Calculated properties

| Formula | Space group | Case | Theory | Remark | Result |
|---|---|---|---|---|---|
| PtNiAg2Al6 | Amm2 | - | DFT-PBEsol | - | energy of formation -0.30 eV/atom |
| SrTi(PO₄)₂ | #15 | valence-band holes | r2SCAN+SOC | - | Seebeck coefficient at 300 K (doping 1e+18 per cm³) 758 μV/K; Seebeck coefficient at 300 K (doping 1e+19 per cm³) 560 μV/K; Seebeck coefficient at 300 K (doping 1e+20 per cm³) 362 μV/K; Seebeck coefficient at 300 K (doping 1e+21 per cm³) 169 μV/K |
| Sc₃CoIr₂ | #65 | - | DFT-r2SCAN | - | mean Bader basin volume (Sc) 9.8 Å³; mean Bader basin volume (Co) 18.7 Å³; mean Bader basin volume (Ir) 24.6 Å³ |
| Ca2RhSbO6 | P21/c | - | DFT-r2SCAN | - | mean longitudinal polar phonon 62 meV |
| SrB2SiO6 | R-3 | - | DFT-HSE06 | - | theoretical band gap 7.55 eV |
| CaIrZn₃ | #129 | - | DFT-r2SCAN | - | mean Bader basin volume (Ca) 14.7 Å³; mean Bader basin volume (Ir) 27.9 Å³; mean Bader basin volume (Zn) 17.8 Å³ |
| Sr₃TlBi₂ | #71 | - | r2SCAN+rVV10 | - | unscreened plasma energy of free electrons 1.96 eV; least unscreened plasma energy over polarisations 0.54 eV; lowest plasmon 11.11 eV; interband onset 0.34 eV; sunlight absorbed by an opaque piece 55 %; daylight through a 10 nm film 22 % |
| Ba₂₀RhRu₁₁O₄₈ | #6 | - | DFT-r2SCAN | - | states at the Fermi level 0.13 per eV per atom |
| Hf5AgBi3 | P63/mcm | - | DFT-r2SCAN | - | shear modulus 52 GPa; Young's modulus 136 GPa |
| Rb₃ZrF₇ | #8 | - | DFT-HSE06 | - | theoretical least direct gap 8.12 eV; theoretical band gap with spin-orbit coupling 8.12 eV |
| LiPd4HgP | P4/mmm | - | DFT-r2SCAN | - | states at the Fermi level per eV per atom of its element (Pd 4d) 0.15; states at the Fermi level per eV per atom of its element (Hg 5d) 0.018; states at the Fermi level per eV per atom of its element (P 3p) 0.41 |
| Y₂CoRh | #123 | - | DFT-r2SCAN | - | volume 19.8 Å³/atom |
| PbCu2MnCl8 | P-1 | - | r2SCAN+U+rVV10 | - | site moments (Cu) -0.38 μB; site moments (Mn) 3.91 μB |
| KLa2OsO6 | P21/c | - | DFT-r2SCAN | - | electrons per atom (filled shells, K 3p) 5.9; band centre from the valence band top (filled shells, K 3p) -12.92 eV; electrons per atom (filled shells, La 5d) 1.1; band centre from the valence band top (filled shells, La 5d) -3.65 eV; electrons per atom (filled shells, La 4f) 0.2; band centre from the valence band top (filled shells, La 4f) -2.69 eV |
| NaYSeTe | #24 | +0.8% biaxial strain in the (001) plane | HSEsol | - | theoretical band gap 2.94 eV |
| a-La₂Si₂O₇ | - | point defect Sn_Si, mean over sites | DFT-HSE06 | this method missed its lab check; a learned potential made the glass | vertical level above valence band (charge -2 to -1) 1.42 eV; vertical level below conduction band (charge -2 to -1) 4.41 eV |
| InCuGeS₃ | #40 | - | DFT-PBEsol | - | theoretical band gap 0.80 eV |
| YPtSb(100) [F-43m]/PbS(100) [Fm-3m] junction | - | - | r2SCAN+rVV10 | - | work of separation 0.867 J/m²; shortest distance across 2.47 Å |
| SrIrZn₂ | #63 | - | DFT-r2SCAN | - | states at the Fermi level 0.55 per eV per atom |
| FrAu₃Se₂ | #164 | - | r2SCAN+rVV10 | - | nearest neighbours (Au–Se) 2.45 Å; nearest neighbours (Fr–Se) 3.81 Å |
| LaMg₂Al₁₀ | #69 | - | DFT-r2SCAN | - | energy of formation -0.08 eV/atom |
| LaPt₂Cu₂ | #123 | - | DFT-PBEsol | - | lowest optical phonon at the zone centre (negative if imaginary) 47.90 cm⁻¹ |
| BaPdGe2 | R-3m | - | AM05 | - | volume 23.2 Å³/atom |
| Sc5ZrIn6 | Immm | (100) surface, ending in Sc5ZrIn6 over Sc5ZrIn6 | DFT-r2SCAN | - | moment within spheres of topmost atoms (Sc) 0.12 μB; moment within spheres of topmost atoms (Zr) 0.67 μB |
| Si₆CSn₃Ge₂ | #5 | - | PET-OMAD-S (machine-learned potential) | - | bulk modulus 78 GPa |
| AgBi₅S₈ | #216 | - | r2SCAN+rVV10 | - | bulk over shear modulus 7.14; longitudinal sound speed 3.37 km/s; transverse sound speed 1.16 km/s; mean sound speed 1.32 km/s; Debye temperature 130 K; minimum lattice thermal conductivity 0.35 W/(m K) |
| α-soda ash | - | - | DFT-HSE06 | - | theoretical band gap 5.13 eV |
| Bi2TeSe2 | R3m | electrons | r2SCAN+SOC | The undoped crystal's own electrons and holes change the coefficient by 10 μV/K or more up to 10¹⁸ per cm³ at 300 K, up to 10¹⁹ at 600 K and up to 10²⁰ at 900 K, and the second set's often at heavier doping and lower temperature too. Those values hang on the gap, and on giving electrons and holes the same relaxation time. r2SCAN usually makes a gap too narrow. HSE06 gives these bands a gap of 0.05 eV | Seebeck coefficient at 600 K (doping 1e+19 per cm³) -112 μV/K; Seebeck coefficient at 600 K (doping 1e+20 per cm³) -95 μV/K |
| LiTlFe2Cl8 | C2/m | - | r2SCAN+U+rVV10 | - | electron mass (at 5° from a) 33 m_e; electron mass (along b) 41 m_e |
| BiScO₃(010) [Cc]/LaInO₃(100) [Pnma] junction | - | - | r2SCAN+rVV10 | - | work of separation 2.56 J/m²; shortest distance across 2.03 Å |
| Ba₂Hf₃S₈ | #12 | - | r2SCAN+rVV10 | - | nearest neighbours (Hf–S) 2.49 Å; nearest neighbours (Ba–S) 3.06 Å |
| KScSeS | #160 | - | DFT-r2SCAN | - | rms displacement at 298 K (K, c) 0.112 Å; rms displacement at 298 K (K, perpendicular to c) 0.125 Å; rms displacement at 298 K (Sc, c) 0.096 Å; rms displacement at 298 K (Sc, perpendicular to c) 0.089 Å; rms displacement at 298 K (Se, c) 0.089 Å; rms displacement at 298 K (Se, perpendicular to c) 0.089 Å |